r2SCAN predicts that Hf$_{2}$ZrNi$_{4}$Bi$_{4}$ (space group I$\bar{4}$2m) (remark: signs depend on the cell's orientation) has an e14 coefficient of -0.13 C m⁻² and an e36 coefficient of -0.10 C m⁻². PBEsol gives Si (space group Ia-3) (-3% uniaxial strain along [110]) a calculated VBM–CBM gap of 0.0 eV. As measured, unstrained Si (BC8, Ia-3) has a band gap of 0.03 eV (direct). r²SCAN+rVV10 gives the ($\bar{1}$11) surface of ordered SnSe$_{1.5}$S$_{0.5}$ (space group P$\bar{1}$) (Se termination above S) a mean of the two principal surface stresses (tension positive) of 0.5 N/m. r²SCAN+U predicts that SrCo(SO$_{4}$)$_{2}$ (space group R$\bar{3}$) has a Curie temperature (Tc) of 0.79 K, a MFA critical temperature T$_{c}$ of 1.4 K, a Weiss temperature θ$_{W}$ of 1.4 K, a spin wave (SW) bandwidth W$_{SW}$ of 0.36 meV, a spin-wave stiffness of 0.48 meV Å² and an exchange stiffness A of 0.00 pJ/m. r2SCAN gives Sc$_{4}$Mg$_{5}$Ag$_{2}$ (space group P2/m) an ε$_{2}$^inter(0.5 eV) of 103, an ε$_{2}$^inter(0.75 eV) of 58, an ε$_{2}$^inter(1 eV) of 35, an ε$_{2}$^inter(1.25 eV) of 24, an ε$_{2}$^inter(1.5 eV) of 18 and an ε$_{2}$^inter(2 eV) of 13. r2SCAN gives Y$_{8}$PtCu$_{2}$ (space group C2/m) a stiffness matrix element C$_{11}$ of 83.3 GPa, a stiffness matrix element C$_{12}$ of 36.8 GPa, a stiffness matrix element C$_{13}$ of 45.0 GPa, a stiffness matrix element C$_{22}$ of 92.4 GPa, a stiffness matrix element C$_{23}$ of 38.3 GPa and a stiffness matrix element C$_{33}$ of 88.5 GPa. r²SCAN+rVV10 gives C15H15ClCuN3 (space group Cmc21) a V$_{zz}$(Cu) of 1.78 ×10²¹ V/m², an EFG asymmetry parameter η at the Cu site of 0.30, a Cu quadrupolar coupling magnitude of 9.46 MHz, a highest pure quadrupole resonance frequency of copper of 4.80 MHz, a V$_{zz}$(Cl) of 4.97 ×10²¹ V/m² and an EFG asymmetry parameter η at the Cl site of 0.16. r²SCAN+rVV10 predicts that C$_{28}$H$_{28}$N$_{2}$O$_{4}$ (space group P$\bar{1}$) has an atomic volume of 9 Å³ per atom. r2SCAN predicts that Rh3Cu4 (space group I4/mmm) (remark: metallic, and in good metals electrons carry most of the heat) has a K/μ of 2.66, a longitudinal speed of sound of 5.33 km s⁻¹, a transverse wave speed c$_{T}$ of 2.67 km s⁻¹, an average elastic wave velocity v$_{m}$ of 2.99 km s⁻¹, a Debye temperature of 383 K and a minimum lattice thermal conductivity of 1.1 W m-1 K-1. r2SCAN predicts that Fe$_{5}$Rh (space group Cmmm) has an ε$_{2}$^inter(0.5 eV) of 99, an ε$_{2}$^inter(0.75 eV) of 52, an ε$_{2}$^inter(1 eV) of 34, an ε$_{2}$^inter(1.25 eV) of 27, an ε$_{2}$^inter(1.5 eV) of 25 and an ε$_{2}$^inter(2 eV) of 22. PBEsol predicts that the neutral point defect Mn$_\text{Au}$ (site 1 of 4) in Mn$_{2}$Au$_{9}$Ag (space group P4/mmm) (vs. pure elements, 24 atoms/cell) (remark: not the ground state) has an E$_{form}$ of 0.1 eV. r2SCAN gives Li$_{3}$NpPu$_{2}$S$_{6}$ (space group C2/m) a ΔE$_{hull}$ of 18 meV atom⁻¹, a cohesive energy E$_{c}$ of 4.68 eV per atom and a D$_{calc}$ of 6.00 g/cm^3.